Calculated properties

At the r2SCAN meta-GGA level, DyNiGa in Pnma shows a volume-specific absorption cross-section σ$_{abs}$/V of a small sphere in H₂O (400–700 nm) of 19 μm²/μm³ and a volume-specific absorption cross-section σ$_{abs}$/V of a small sphere in H₂O (700–1350 nm) of 5.9 μm²/μm³.
At the r2SCAN meta-GGA level, tetragonal Rb$_{3}$AsF$_{7}$ in P4/mbm shows a mean Bader charge on rubidium atoms of 0.91 e, a mean Bader charge on arsenic atoms of 2.53 e and a mean Bader charge on fluorine atoms of -0.75 e.
According to r²SCAN, against HSE06's band edges, interstitial O in Cu10Hg3Zn2Sn5S20 in C2 has an acceptor level above the VBM of 0.61 eV and a trap depth of the deepest defect level, relative to the nearest band edge of 0.25 eV.
At the r2SCAN meta-GGA level, rhombohedral Al$_{7}$Ni$_{2}$La$_{3}$ in R$\bar{3}$m shows a partial DOS of La 5d states at E$_{F}$ per eV and La atom of 0.68, a partial DOS of La 4f states at E$_{F}$ per eV and La atom of 0.079, a partial DOS of Ni 3d states at E$_{F}$ per eV and Ni atom of 0.45 and a partial DOS of Al 3p states at E$_{F}$ per eV and Al atom of 0.30.
According to BLYP, trigonal GeSi$_{3}$C$_{3}$Sn in P3m1 has a density of states within about 0.4 eV of the Fermi energy of 0.121 states/eV per atom.
At the r2SCAN meta-GGA level, Ag2ZnO2 in P43212 shows an electron effective mass m$_{n}$* (density of states) of 0.44 m0, a conduction-band effective DOS at 300 K of 7.4e+18 per cm³, an energy separation to the next conduction band of 1.74 eV, an effective mass of holes of 1.3 m0, a m$_{dh}$* of 1.6 m0 and a N$_{v}$ at 300 K of 4.9e+19 per cm³.
At the HSE06 hybrid DFT level, orthorhombic C$_{8}$H$_{12}$B$_{2}$N$_{4}$O$_{5}$ in P2$_{1}$2$_{1}$2 shows a calculated E$_{g}$^dir of 4.91 eV and a calculated SOC-corrected band gap of 4.84 eV.
According to r²SCAN+rVV10, TeO2 in P-1 has an E_above_hull of 31 meV atom⁻¹, a cohesive energy of 3.82 eV/atom, a D$_{calc}$ of 5.87 g/cm³ and a formation enthalpy with spin-orbit coupling of -1.071 eV/atom. Measurements on TeO2 (P41212) find a cohesive energy of 241.8 kcal/mol and a formation enthalpy of -77.3 kcal/mol, or -1.12 eV/atom (298 K). Measurements on TeO2 (paratellurite, P41212) find a density of 5.99 g/cm³ (298 K).
At the r2SCAN meta-GGA level, Y<sub>2</sub>MnNi<sub>3</sub>P<sub>4</sub> in P-4m2, tetragonal shows a minimum Ni–P interatomic distance of 2.25 Å, a minimum Mn–P interatomic distance of 2.37 Å and a minimum Y–P interatomic distance of 2.97 Å.
According to HSE06 hybrid DFT, Sc on Hf's site next to Ta on Hf's site in HfZrO4 in Pc (an ordered alloy) has a metastable ε(-1/-2) − E$_{v}$ of 5.22 eV, a metastable E$_{c}$ − ε(-1/-2) of 0.36 eV, a metastable ε(-2/-3) − E$_{v}$ of 5.30 eV and a metastable E$_{c}$ − ε(-2/-3) of 0.29 eV.
At the r2SCAN meta-GGA level, PtAu14In in Amm2 shows a density of states at the Fermi energy of 0.29 per eV per atom.
At the r²SCAN+rVV10 level, cubic Cr$_{2}$InTe$_{4}$ in Fd$\bar{3}$m shows an EFG V$_{zz}$ (In) of 0.00 ×10²¹ V/m², an EFG V$_{zz}$ (Cr) of -0.77 ×10²¹ V/m², a Cr-site field-gradient asymmetry parameter of 0.00, an absolute value of eQV_zz/h at the chromium nucleus of 2.78 MHz, a maximum chromium nuclear quadrupole resonance (NQR) frequency of 1.39 MHz and an EFG V$_{zz}$ (Te) of 24.5 ×10²¹ V/m².
According to PET-OMat-S (machine-learned potential), trigonal ZnCaTe$_{2}$ in P$\bar{3}$1m has an atomic volume of 29.1 A^3/atom.
At the r2SCAN meta-GGA level, Fe5CoIr6 in C2/m shows an absolute value of the spin moment μ$_{S}$ at the Fe site (SOC included) of 3.15 μ_B, an absolute value of the spin moment μ$_{S}$ at the Co site (SOC included) of 2.28 μ_B and a net spin magnetic moment including spin–orbit interaction of 0.38 μB per formula unit.
According to r²SCAN with HSE06 band edges, F on the Se site (FSe) in tetragonal Cu$_{2}$AgPSe$_{4}$ in I$\bar{4}$2m (in the growth that favours it most) has a defect formation energy of the -1 charge state for E$_{F}$ at the valence band edge of 2.25 eV.
According to HSE06 + spin-orbit coupling, electrons in monoclinic V$_{2}$SnCaO$_{8}$ in C2/m has a thermoelectric power (TEP) at 300 K with doping of 1e+18 per cubic centimetre of -705 μV/K, a thermoelectric power (TEP) at 300 K with doping of 1e+19 per cubic centimetre of -506 μV/K, a thermoelectric power (TEP) at 300 K with doping of 1e+20 per cubic centimetre of -310 μV/K and a thermoelectric power (TEP) at 300 K with doping of 1e+21 per cubic centimetre of -128 μV/K.
According to r²SCAN+U, the (22-1) surface of Sr2CrSbO6 in C2/m has a specific surface energy of 1.41 J/m2.
At the r²SCAN+rVV10 level, C17H18N2O3 in P-1 shows a N 2p orbital occupancy per atom of 2.7 and a N 2p-band center vs. VBM (occupied states) of -6.49 eV.
According to r2SCAN meta-GGA, monoclinic GaMg$_{2}$Ba$_{2}$ in C2/c has a worst-axis ρ$_{0λ}$ of 68.7 ×10⁻¹⁶ Ω m².
At the r²SCAN+rVV10 level, a Ba(110) coating on LaScO$_{3}$(100) (orthorhombic perovskite structure) shows an interfacial separation of 2.46 Å.
According to r2SCAN meta-GGA, orthorhombic Co$_{3}$CrV$_{2}$ in Cmmm has a bulk modulus K of 199 GPa.
At the LDA (VWN) level, a (101)-oriented surface of tetragonal PtMo in P4/mmm (11.3 Å film) (remark: doubtful: it includes the strain energy of another functional's geometry) shows a specific surface energy of 2.66 J/m2.
According to revPBE, tephroite (manganese(II) orthosilicate) (remark: in its own antiferromagnetic order) has a magnetic moment of 0.00 μB/atom.
According to r2SCAN meta-GGA, monoclinic ZnCuGe$_{2}$O$_{6}$ in C2/c has an effective mass of electrons along the crystallographic b axis of 5.0 m0, an electron mass in a direction 16° away from the perpendicular to the b–c plane of 5.2 m0 and an electron effective mass at 16° from the c axis of 18 m0.
According to r²SCAN+rVV10 with HSE06 band edges, a ZnAl$_{2}$O$_{4}$(111) [Fd$\bar{3}$m]/AlGa$_{3}$N$_{4}$(010) [Cm] [wurtzite (11-20)] heterostructure has a valence band offset of ZnAl$_{2}$O$_{4}$ with respect to AlGa$_{3}$N$_{4}$ of -0.579 eV and a conduction band offset of ZnAl$_{2}$O$_{4}$ with respect to AlGa$_{3}$N$_{4}$ of 1.73 eV.
According to PBEsol+D3, hexagonal boron iodide in P6$_{3}$/m (at 8 GPa) has a calculated lowest direct band-gap energy E$_{dir}$ of 1.473 eV.
According to r²SCAN with HSE06 band edges, an O-on-F antisite defect (OF) in orthorhombic yttrium oxyfluoride in Pnma has an emission bandwidth at 300 K for electron capture by a center of charge 0 of 0.72 eV.
According to r2SCAN meta-GGA, the (100) surface of SrRh2Zn2 in I4/mmm (6.4 Å film) has a work function Φ of 3.96 eV.
According to r2SCAN meta-GGA, hexagonal holmium diboride in P6/mmm has a superconducting gap Δ neglecting 4f magnetic moments of 0.14 meV, a relative spread of the superconducting gap, neglecting 4f magnetic moments of 69 %, a London penetration depth in the absence of 4f moments of 43 nm, a coherence length in the absence of 4f local moments of 720 nm, a Sommerfeld constant γ including the electron-phonon factor (1 + λ) of 2.8 mJ/(K² mol of formula units) and a sum of the spin-up and spin-down DOS at the Fermi energy of 0.28 per eV per atom.
According to r²SCAN+rVV10, a (10$\bar{1}$1)-oriented surface of trigonal magnesium bismuthide (Mg-terminated, with Bi beneath) has a specific surface energy of 0.46 J/m2.
According to HSE06 hybrid DFT, tetragonal MgCa$_{3}$S$_{4}$ in P4/mmm has a calculated E$_{g}$^dir of 3.40 eV and a calculated SOC-corrected band gap of 3.37 eV.
At the HSE06 hybrid DFT level, hexagonal InZr$_{5}$ in P$\bar{6}$2m shows a density of states within about 0.2 eV of the Fermi energy of 0.579 states/eV per atom.